Q: What does DFT-r2SCAN give for tetragonal Mg₅Zn₄Sn (P4/mmm, no. 123)?
A: The ρ_calc is 4.47 g/cm3.

Q: What does DFT-r2SCAN give for RuP (Pnma) (remark: without LO-TO splitting)?
A: The highest phonon wavenumber at q = 0 (without LO–TO splitting) is 454 cm^-1.

Task: estimate the DFT-r2SCAN result for rhombohedral La₂Ir₅Ga₂ (R-3m, no. 166).
Answer: absorption cross section per unit volume of a small sphere in water from 400 to 700 nm 15 μm²/μm³ and absorption cross section per unit volume of a small sphere in water from 700 to 1350 nm 3.5 μm²/μm³

Task: estimate the r2SCAN + SOC result for electrons in NaLa2TaO6 (P21/c).
Answer: S at carrier concentration 1e+18 cm⁻³ and T = 600 K -764 μV K⁻¹, S at carrier concentration 1e+19 cm⁻³ and T = 600 K -565 μV K⁻¹, S at carrier concentration 1e+20 cm⁻³ and T = 600 K -367 μV K⁻¹ and S at carrier concentration 1e+21 cm⁻³ and T = 600 K -174 μV K⁻¹